DFT results

When Rb2AcLaSe4 (P2/m) is calculated with hybrid DFT (HSE06), the theoretical largest E$_{g}$ near the Fermi energy is 3.178 eV and the theoretical HOMO-LUMO gap is 3.178 eV.

We ran r2SCAN+U and HSE06 on CoTi$_{3}$Sn$_{2}$(PO$_{4}$)$_{6}$ (P1) (remark: signs depend on the cell's orientation) and found that its piezoelectric coefficient d$_{11}$ is 0.1 pC/N, its piezoelectric coefficient d$_{12}$ is 0.1 pC/N, its piezoelectric coefficient d$_{13}$ is 0.1 pC/N, its piezoelectric coefficient d$_{14}$ is 0.0 pC/N, its piezoelectric coefficient d$_{15}$ is -5.7 pC/N and its piezoelectric coefficient d$_{16}$ is 1.4 pC/N.

We ran MACE-MPA-0 (machine-learned potential) on ZrPtO4 (I41md) and found that its enthalpy of formation is -2.01 eV atom⁻¹.

We ran DFT (r2SCAN) on Ca3Ga2Sn2SiO12 (I41/acd) (at 300 K) and found that its median mean free path of heat-carrying phonons is 55 nm, its v$_{median}$ of heat-carrying phonons is 3.5 km s⁻¹ and its median heat-carrier lifetime is 13 ps.